DFT results

GGA-PBE gives Li4LaMg4Al4 in I4/mmm a total magnetic moment per atom of 0.00 Bohr magnetons per atom.